Computed values

| compound | space group | method | remark | result |
|---|---|---|---|---|
| W2Ir9Pd | P4/mmm | r2SCAN | - | stiffness matrix element C11 572 GPa; stiffness matrix element C12 246 GPa; stiffness matrix element C13 237 GPa; stiffness matrix element C33 563 GPa; stiffness matrix element C44 227 GPa; stiffness matrix element C66 273 GPa |
| RbAlS3 | Cc | r²SCAN+rVV10 | - | stiffness matrix element C44 4.7 GPa; stiffness matrix element C55 8.4 GPa; stiffness matrix element C66 10.3 GPa; stiffness matrix element C15 -2.5 GPa; stiffness matrix element C25 -2.7 GPa; stiffness matrix element C35 -7.4 GPa |
| La2Ag2Sn | Immm | r2SCAN | - | stiffness matrix element C11 100 GPa; stiffness matrix element C12 57.4 GPa; stiffness matrix element C13 55.6 GPa; stiffness matrix element C22 83.9 GPa; stiffness matrix element C23 48.4 GPa; stiffness matrix element C33 81.5 GPa |
| Tl(IO3)3 | R-3 | r²SCAN+rVV10 | - | stiffness matrix element C11 71.0 GPa; stiffness matrix element C12 35.5 GPa; stiffness matrix element C13 26.5 GPa; stiffness matrix element C33 47.2 GPa; stiffness matrix element C44 21.9 GPa; stiffness matrix element C14 -4.8 GPa |
| Sr2CuAg | P21/m | r2SCAN | - | stiffness matrix element C46 -1.0 GPa |
| MnRh3Ga4 | P4/mmm | r2SCAN | - | stiffness matrix element C11 260 GPa; stiffness matrix element C12 98.8 GPa; stiffness matrix element C13 138 GPa; stiffness matrix element C33 196 GPa; stiffness matrix element C44 82.2 GPa; stiffness matrix element C66 77.7 GPa |
| Pd5PtZn6 | Immm | r2SCAN | elastically unstable | stiffness matrix element C11 270 GPa; stiffness matrix element C12 136 GPa; stiffness matrix element C13 83.0 GPa; stiffness matrix element C22 244 GPa; stiffness matrix element C23 136 GPa; stiffness matrix element C33 267 GPa |
| YZr2B6 | P6/mmm | r2SCAN | - | stiffness matrix element C11 508 GPa; stiffness matrix element C12 45.8 GPa; stiffness matrix element C13 105 GPa; stiffness matrix element C33 408 GPa; stiffness matrix element C44 226 GPa |